DFT results

Ni5Pd (Pmmn) was studied in r2SCAN, where its elastic stiffness constant C11 equals 285 GPa, its elastic stiffness constant C12 equals 172 GPa, its elastic stiffness constant C13 equals 170 GPa, its elastic stiffness constant C22 equals 348 GPa, its elastic stiffness constant C23 equals 110 GPa and its elastic stiffness constant C33 equals 337 GPa.